{"compound": "In2GaSb3", "space_group": "I-4m2, no. 119", "method": "r²SCAN+rVV10", "total magnetic moment [μB per formula unit]": 0.00}
{"compound": "TlSr2LaHf2Zr2O12", "space_group": "P1", "method": "r2SCAN", "total magnetic moment [μB per formula unit]": 0.00}